Calculated properties

| Compound | Space group | Case | Theory | Result |
|---|---|---|---|---|
| C13H23N3O3 | P1, No. 1 | - | r2SCAN+rVV10 | elastic constant (C45) -2.3 GPa; elastic constant (C46) -1.0 GPa; elastic constant (C56) 0.4 GPa |
| Cd3O2S | Cc | (010) surface, ending in CdO over S, from the bulk band edges | HSE06 | surface ionization energy 6.65 eV |